Calculated properties

[r²SCAN+rVV10] C8H6Br2CuN2 in C2/m: DOS effective mass md* of the conduction band = 13 m_e, effective density of states in the conduction band at 300 K = 1.2e+21 cm^-3, CB1–CB2 separation within the CBM spin channel = 0.00 eV, mh* = 8.5 m_e, mh* (DOS) = 11 m_e, VB effective density of states at 300 K = 9.2e+20 cm^-3
[r²SCAN] Bi4 O13 Si3 Sr1 in P6_3: DOS effective mass md* of the conduction band = 3.8 m_e, effective density of states in the conduction band at 300 K = 1.9e+20 cm^-3, energy distance from the lowest conduction band to the next = 0.00 eV, mh* = 2.6 m_e, mh* (DOS) = 6.9 m_e, VB effective density of states at 300 K = 4.5e+20 cm^-3